Calculated properties

## amorphous Al0.53Mg0.47O1.102N0.109
r2SCAN+rVV10 results
remark: a learned potential made the glass
ε∞: 2.92
static dielectric constant: 9.17

## cubic Fe3Ge [Pm-3m]
PBEsol+DMFT results
largest long-lived d-shell local moment in the paramagnetic state: 1.747 Bohr magnetons
largest instantaneous d-shell moment m_inst: 2.305 Bohr magnetons
quasiparticle mass renormalization: 4.663

## tetragonal In2Bi [I4/mmm]
r2SCAN+rVV10 results
average atomic basin volume of indium from Bader analysis: 26.1 Å³
average atomic basin volume of bismuth from Bader analysis: 31.9 Å³

## AgPd(CO3)2 [P-1]
DFT (r2SCAN) results
elastic stiffness constant C24: 1.2 GPa
elastic stiffness constant C25: 3.8 GPa
elastic stiffness constant C26: -3.5 GPa
elastic stiffness constant C34: -5.3 GPa
elastic stiffness constant C35: 3.4 GPa
elastic stiffness constant C36: -3.3 GPa

## I4/mmm Mn2Au(110) on R-3c AlF3(0001)
r2SCAN+rVV10 with HSE06 band edges results
remark: this method failed a lab check: a barrier's change between two metals on one substrate
Schottky barrier Φn: 3.29 eV
Schottky barrier Φp: 7.45 eV

## tetragonal MnFeCo2 [I-4m2], neutral Mn vacancy (V_Mn), supercell size: 32 atoms
HSE12 results
remark: doubtful: the run may have ended in a false, metastable or unconverged electronic or spin state
mean density of states in a window of roughly ±0.4 eV centred on EF: 0.184 states/eV per atom
spin polarization near EF: -7.35 %
total spin moment per cell: 72.57 Bohr magnetons

## trigonal Zn2Cd4SeTe5 [P3m1], (0001) biaxial strain, ε = -1.5%
DFT (PBEsol) results
calculated E_gap: 0.43 eV

## monoclinic HgCrSeO6 [C2]
DFT (r2SCAN) results
modulus of the Cr atomic spin moment with SO coupling: 1.60 Bohr magnetons

## orthorhombic Ir2CoSi [Cmcm]
DFT (r2SCAN) results
reflectivity at 450 nm: 50 %
reflectivity at 550 nm: 51 %
reflectivity at 633 nm: 52 %
reflectivity at 650 nm: 52 %

## monoclinic C8H12N2S4 [P21/c]
r2SCAN+rVV10 results
average atomic basin volume of carbon from Bader analysis: 8.4 Å³
average atomic basin volume of hydrogen from Bader analysis: 6.0 Å³
average atomic basin volume of nitrogen from Bader analysis: 15.3 Å³
average atomic basin volume of sulfur from Bader analysis: 26.0 Å³

## D03 Mn3Si, (001) biaxial strain, ε = +0.5%
PBEsol+DMFT results
largest long-lived d-shell local moment in the paramagnetic state: 2.230 Bohr magnetons
largest instantaneous d-shell moment m_inst: 2.704 Bohr magnetons

## cubic GeTe [Fm-3m], (110) surface, ending in half a plane of GeTe over GeTe, from the bulk band edges
hybrid DFT (HSE06) results
surface electron affinity χ: 4.01 eV
expt.: GeTe (R3m): surface electron affinity 4.2 eV (2e+20 carriers per cm³, from Al-Al2O3-GeTe junction, tunnelling)

## tetragonal CaRuSn4 [I4/mcm]
DFT (r2SCAN) results
wavelength of the dip in reflectivity: 520 nm
reflectivity at the dip wavelength: 41 %

## monoclinic Y2(CN2)3 [C2/m]
DFT (r2SCAN) results
B/G: 2.35
longitudinal elastic wave velocity (vl): 6.96 km/s
shear-wave speed cs: 3.62 km/s
average sound velocity: 4.05 km/s
Debye temperature: 517 K
amorphous limit of the lattice thermal conductivity: 1.4 W m-1 K-1

## tetragonal SrY2Sn2 [P4/mbm]
DFT (r2SCAN) results
normalized volume derivative of the magnetic moment, (V/M)(dM/dV): 0.52
bulk modulus: 50.8 GPa

## orthorhombic Sr2YInS5 [Cmc21]
r2SCAN shifted to the HSE06 gap results
refractive index extrapolated to infinite wavelength: 2.33
ε∞: 5.43
refractive index at 589 nm: 2.45
birefringence in the long-wavelength limit: 0.017
Δn(589 nm): 0.025
Vd: 14

## wolframite-type GaTaO4, O vacancy (V_O), on the 4g position, fractional coordinates 0.23, 0.11, 0.92
DD-RSH-CAM results
(0/2+) level relative to the valence band maximum: 4.52 eV
(0/2+) level's depth below the conduction band minimum: 1.83 eV
(−/0) level relative to the valence band maximum: 5.35 eV
(−/0) level's depth below the conduction band minimum: 1.00 eV
(2−/−) level relative to the valence band maximum: 6.00 eV
(2−/−) level's depth below the conduction band minimum: 0.36 eV

## Mg2SeS [P-4m2], -1% uniaxial strain along [100]
DFT (LDA) results
strain energy: 0.391 meV/atom
uniaxial stress σ (positive in tension): -0.522 GPa

## Sr2NH [P-3m1], on the lattice of Ba2NH
DFT (PBEsol) results
lowest zone-center optical phonon frequency (negative if imaginary): 96.02 cm-1

## rhombohedral Y2Mg2Si2Te [R3m]
r2SCAN+rVV10 results
enthalpy of formation: -0.71 eV/atom

## monoclinic Ag2SnAsTe4 [P2/m]
r2SCAN+rVV10 results
elastic stiffness constant C11: 99.9 GPa
elastic stiffness constant C12: 38.2 GPa
elastic stiffness constant C13: 49.5 GPa
elastic stiffness constant C22: 101 GPa
elastic stiffness constant C23: 48.1 GPa
elastic stiffness constant C33: 84.7 GPa

## orthorhombic C4H4ClN3 [Cmce]
r2SCAN+rVV10 results
dNN(H–N): 1.02 angstrom
dNN(C–H): 1.09 angstrom
dNN(C–N): 1.33 angstrom
NN C–C separation: 1.39 angstrom
dNN(C–Cl): 1.73 angstrom

## D019 WIr3 [P63/mmc]
hybrid DFT (HSE06) results
mean density of states in a window of roughly ±0.4 eV centred on EF: 0.437 states/eV per atom

## monoclinic BaZr2F10 [C2/c], holes
r2SCAN+SOC results
remark: The holes are so heavy that they may hop rather than move in bands, which the calculation assumes
maximum power factor per unit relaxation time (PF/τ) at 600 K: 3.3 ×10¹⁰ W/(m K² s)
maximum power factor per unit relaxation time (PF/τ) at 900 K: 3.5 ×10¹⁰ W/(m K² s)

## SrMg2As2 [P-3m1]
r2SCAN+SOC results
Seebeck coefficient along a at zero doping and T = 900 K: -508 uV/K
intrinsic Seebeck coefficient along the c axis at 900 K: 391 uV/K

## rhombohedral Pr2Fe17C3 [R-3m]
DFT (r2SCAN) results
enthalpy of formation: 0.01 eV/atom

## tetragonal Al2SbTe4 [P4/nnc]
r2SCAN+rVV10 results
remark: without LO-TO splitting
highest-frequency Γ mode without LO–TO splitting: 372 cm-1

## amorphous 50SiO2-25TiO2-25ZrO2 (mol%)
r2SCAN+rVV10 results
remark: a learned potential made the glass
k_min(300 K) in the Cahill-Pohl model: 1.0 W m-1 K-1
high-temperature amorphous limit of thermal conductivity (Cahill–Pohl): 1.2 W m-1 K-1
vL: 5.60 km/s
transverse speed of sound: 3.12 km/s

## Sc6PdCu5 [Cmmm]
DFT (r2SCAN) results
elastic stiffness constant C44: 48.0 GPa
elastic stiffness constant C55: 47.5 GPa
elastic stiffness constant C66: 36.0 GPa

## trigonal Na3InCl6 [P-31c]
r2SCAN+rVV10 results
hole effective mass mh* in the (001) plane: 11 m_e
effective mass of holes in the c direction: 20 m_e

## rhombohedral La3Rh2 [R-3c]
DFT (r2SCAN) results
La 5d PDOS at EF (states/eV/La atom): 0.53
La 4f PDOS at EF (states/eV/La atom): 0.056
Rh 4d PDOS at EF (states/eV/Rh atom): 0.13

## Y2UPu3N6 [C2/m]
DFT (r2SCAN) results
effective mass of electrons along the crystallographic b axis: 2.8 m_e
electron effective mass along a direction 13° from [100]: 3.4 m_e
electron effective mass at 13° from c*: 3.4 m_e